Calculated properties

With r²SCAN+U, we obtain for BaMgCoF7 (P21/c) a M_tot per f.u. of 0.00 μ_B. Calculations on the copper indium hafnium sulfide CuInHfS3 (Cmcm) with PBE yield a M_tot per f.u. of 0.00 μ_B. Calculations on the Mn-Pd compound MnPd5 (P-62m) with r2SCAN yield a M_tot per f.u. of 5.59 μ_B. With r2SCAN, we obtain for Sc2BiSe (R-3m) a M_tot per f.u. of 0.00 μ_B. Calculations on SrVSiO5 (C2/c) with r2SCAN (remark: other calculations of this phase find no net moment) yield a M_tot per f.u. of 1.00 μ_B. With r²SCAN+rVV10, we obtain for the manganese palladium telluride MnPdTe4 (C2/m) a M_tot per f.u. of 0.00 μ_B. With r²SCAN+U, we obtain for V2SiO4 (Pnma) (remark: the magnetic order is undecided) a M_tot per f.u. of 0.00 μ_B. With r²SCAN+U, we obtain for the palladium chromium oxide PdCr2O6 (Pnnm) a M_tot per f.u. of 0.00 μ_B. With PBEsol, we obtain for the Hf-Fe-Cu compound Hf2FeCu (P4/mmm) a M_tot per f.u. of 0.12 μ_B. Calculations on the copper oxide Cu7O8 (C2/m) with r²SCAN+U+rVV10 yield a M_tot per f.u. of 0.00 μ_B. With r2SCAN, we obtain for the cobalt thorium telluride CoThTe3 (Cmcm) a M_tot per f.u. of 1.0 μ_B. Calculations on the iron aluminum silicide FeAlSi (I4mm) with r2SCAN yield a M_tot per f.u. of 0.00 μ_B. With r²SCAN+U+rVV10, we obtain for the manganese gallium iodide MnGa2I8 (C2/m) a M_tot per f.u. of 0.00 μ_B. Calculations on the Ta-Co-Cu compound Ta3Co3Cu4 (P3m1) with PBEsol (remark: another spin order may be lower) yield a M_tot per f.u. of 4.63 μ_B. Calculations on the erbium tungsten boride ErWB4 (Pbam) with r2SCAN (remark: 4f moments left out) yield a M_tot per f.u. of 0.00 μ_B. With AM05, we obtain for the manganese indium phosphide Mn2InP2 (Cmmm) (remark: not the ground state) a M_tot per f.u. of 2.62 μ_B. Calculations on monoclinic trinickel bis(arsenate) with r²SCAN+U yield a M_tot per f.u. of 0.00 μ_B. Calculations on the cobalt chromium oxide CoCr2O7 (Cmcm) with r²SCAN+U (remark: the magnetic order is undecided) yield a M_tot per f.u. of 0.00 μ_B. With r2SCAN, we obtain for the tantalum tungsten nitride TaWN (P4/nmm) a M_tot per f.u. of 0.00 μ_B. Calculations on AgMnP2S6 (C2) with r²SCAN+rVV10 yield a M_tot per f.u. of 0.00 μ_B. Calculations on the yttrium manganese aluminum germanide Y3MnAl3Ge2 (P-62m) with HISS (remark: not the ground state) yield a M_tot per f.u. of 3.58 μ_B. With r2SCAN, we obtain for the Sc-Pt-Sn compound ScPt2Sn (Fm-3m) a M_tot per f.u. of 0.00 μ_B. Calculations on Au3PSe2S2 (Pmn21) with r2SCAN yield a M_tot per f.u. of 0.00 μ_B. With LDA, we obtain for the rubidium copper aluminum fluoride RbCuAlF6 (P312) (remark: another spin order may be lower) a M_tot per f.u. of 1.00 μ_B. With r2SCAN, we obtain for the strontium niobium fluoride SrNbF6 (R-3m) a M_tot per f.u. of 1.00 μ_B. Calculations on Rb2KNiF5 (P4/mbm) with r2SCAN (remark: another spin order may be lower) yield a M_tot per f.u. of 2.00 μ_B. With r2SCAN, we obtain for MoGeAs (C2/m) a M_tot per f.u. of 0.00 μ_B. With PBE+D3, we obtain for spinel mercury thiochromite (remark: D3 may have made this false) a M_tot per f.u. of 6.00 μ_B. With r²SCAN+U, we obtain for the lithium niobium vanadium oxide Li3Nb2VO6 (C2/m) a M_tot per f.u. of 0.00 μ_B. Calculations on LuMgTiH7 (P21/c) with r²SCAN+rVV10 (remark: the magnetic order is undecided) yield a M_tot per f.u. of 0.00 μ_B. With PBE, we obtain for the Ta-Rh compound TaRh2 (Pnma) a M_tot per f.u. of 0.00 μ_B. Calculations on Rb3CoS3 (C2/m) with r2SCAN yield a M_tot per f.u. of 0.00 μ_B.